formula & symmetry & method & remark & result \\
\hline
OsCs$_{2}$O$_{2}$F$_{4}$ & C2/m, #12 & LMBJ & doubtful & electron effective mass 8.49 m0 \\
ZnCd$_{3}$O$_{4}$ & Cmmm, #65 & AM05 & - & volume 12 Å3/atom \\
NaNd2RuO6 & P2_1/c, #14 & r2SCAN and HSE06 & - & static dielectric constant κ 17 \\
gold(II) fluoride (AuF$_{2}$) & Cmce, #64 & HSE & - & maximum absolute site-projected moment within Au spheres 0.56 μ_B \\
LaBa$_{3}$Se$_{4}$ & Cmmm, #65 & r2SCAN+rVV10 & - & theoretical band-gap energy 0.0 eV \\
Zn$_{2}$MgBa & R3m, #160 & HSE & without LO-TO splitting & highest optical phonon frequency at Γ 218 1/cm \\
Mg4Pd3Sn8 & P-4m2 & r²SCAN & - & volume-specific absorption cross-section σ$_{abs}$/V of a small sphere in H₂O (400–700 nm) 12 μm²/μm³; volume-specific absorption cross-section σ$_{abs}$/V of a small sphere in H₂O (700–1350 nm) 3.3 μm²/μm³ \\
NiV$_{3}$P$_{4}$ & Pm, #6 & r2SCAN + SOC & - & spin part of the magnetisation 0.10 T \\